DFT (r2SCAN) run on YGe1−xGax (x = 0.767) (Cmcm, orthorhombic), disordered solid solution finished: average NN distance d(Ge–Ge) = 2.64 angstrom, average Ge–Ga bond length = 2.60 angstrom, average NN distance d(Ga–Ga) = 2.58 angstrom
DFT (r2SCAN) run on Gd0.125Y0.875AlO3 (Pnma), random alloy finished: average Gd–O bond length = 2.43 angstrom, average Y–O bond length = 2.41 angstrom
r2SCAN+U run on NixMn1−xMoO4 (x = 0.75) (P2/c, monoclinic), disordered solid solution finished: average Ni–O bond length = 2.07 angstrom, average Mn–O bond length = 2.13 angstrom